Computed values

Crystal, Symmetry, System, Method, Remark, Result
TlAuZrSe3, P21/m, -, r2SCAN+rVV10, -, atomic volume 24.9 Å³/atom
orthorhombic Ba6Au2Ga, "Fmmm, orthorhombic", -, r2SCAN+rVV10, -, calculated density 5.72 g/cm³
monoclinic HfI4, "C2/c, monoclinic", "Sc dopant on a Hf site, at the chemical potential limit most favorable to the defect", r2SCAN+rVV10 with HSE06 band edges, further charges may be stable, "E_f(q = +1, EF = E_VBM) 1.63 eV; E_f(q = 0, EF = E_VBM) 1.38 eV; E_f(q = -1, EF = E_VBM) 2.57 eV"
bixbyite In2O3, -, pair made of a Zn dopant on an In site and a N dopant on an O site, r2SCAN meta-GGA, -, E_bind (positive = bound) for (N_O–Zn_In) (q = +4) formed from N_O (q = +4) + Zn_In (q = 0) 2.29 eV; E_bind (positive = bound) for (N_O–Zn_In) (q = +3) formed from N_O (q = +4) + Zn_In (q = -1) 2.68 eV; E_bind (positive = bound) for (N_O–Zn_In) (q = +2) formed from N_O (q = +3) + Zn_In (q = -1) 2.53 eV; E_bind (positive = bound) for (N_O–Zn_In) (q = +1) formed from N_O (q = +2) + Zn_In (q = -1) 1.78 eV; E_bind (positive = bound) for (N_O–Zn_In) (q = -1) formed from N_O (q = 0) + Zn_In (q = -1) 0.27 eV
tetragonal PrPdSb2, "P4/nmm, tetragonal", -, r2SCAN+rVV10, -, stiffness matrix element C11 124 GPa; stiffness matrix element C12 49.6 GPa; stiffness matrix element C13 54.6 GPa; stiffness matrix element C33 107 GPa; stiffness matrix element C44 33.2 GPa; stiffness matrix element C66 36.4 GPa
rhombohedral La2GeBr2, "R-3m, rhombohedral", -, rVV10, -, me* 0.35 m_e
CrAl, Fd-3m, "+3% biaxial strain in the (110) plane, other dimensions held", DFT-LDA, -, "max. atomic spin moment ms 0.954 μB; E_MCA (positive: easy axis, negative: easy plane) -0.002 meV atom⁻¹; magnetocrystalline anisotropy constant K (K > 0 for an easy axis) -0.025 MJ/m³; orbital moment of the most magnetic element -0.003 μB; E_strained − E_unstrained 23.50 meV atom⁻¹; average in-plane stress (σxx + σyy)/2 (tensile > 0) 9.512 GPa"
monoclinic Na2SrThTe4, "P2/m, monoclinic", -, r2SCAN+rVV10, -, Th 6d PDOS per atom integrated over occupied states 2.4; Th 5f PDOS per atom integrated over occupied states 0.6; mean energy of the filled thorium 5f states measured from the valence band edge -0.86 eV; Te 5s PDOS per atom integrated over occupied states 1.8; mean energy of the filled tellurium 5s states measured from the valence band edge -9.78 eV; Te 5p PDOS per atom integrated over occupied states 4.9
Ba3Cu4Si2, C2/m, -, r2SCAN meta-GGA, -, EFG Vzz (Si) 0.88 ×10²¹ V/m²; ηQ(Si) 0.23
monoclinic CaY2RhO6, "P21/c, monoclinic", -, r2SCAN meta-GGA, -, distance to the convex hull 82 meV atom⁻¹; cohesive energy per atom 6.09 eV per atom; calculated density 5.52 g/cm³
monoclinic Ge2SbS3, "P21/m, monoclinic", -, r2SCAN+rVV10, -, reflectance at 450 nm 38 %; reflectance at 550 nm 35 %; reflectance at 633 nm 31 %; reflectance at 650 nm 31 %
monoclinic Pd2AgAl8, "C2/m, monoclinic", -, r2SCAN meta-GGA, "metallic, and in good metals electrons carry most of the heat", "ratio of bulk to shear moduli (K/G) 1.98; longitudinal wave velocity 6.09 km s⁻¹; shear wave velocity 3.34 km s⁻¹; average speed of sound 3.73 km s⁻¹; ΘD 440 K; κph,min 1.1 W m-1 K-1"
monoclinic SrBeF4, "P21/c, monoclinic", "(001) surface plane, top layer F, then F, Sr and BeF", r2SCAN meta-GGA, -, filled surface-state level above Ev 0.32 eV; offset of the empty surface band minimum below the bulk CBM 0.34 eV; isotropic part of the surface stress tensor (positive for tension) 0.9 N/m
orthorhombic Ba3Gd2P4S16, "Pbcn, orthorhombic", -, B3LYP, -, calculated bandgap 3.84 eV
trigonal Ba2CaO3, "P-3m1, trigonal", C interstitial, r2SCAN meta-GGA, -, binding energy of a single interstitial C atom -3.78 eV; relaxation volume of one C interstitial 26.6 Å³; change in the cell's net magnetic moment due to a single carbon interstitial 2 μB
Tutton salt Rb2Mn(SO4)2·6H2O, -, -, r2SCAN+U, -, EFG Vzz (Rb) 1.62 ×10²¹ V/m²; ηQ(Rb) 0.56; Rb quadrupolar coupling magnitude 5.23 MHz; highest-frequency Rb NQR line 2.74 MHz; EFG Vzz (Mn) -2.82 ×10²¹ V/m²; ηQ(Mn) 0.55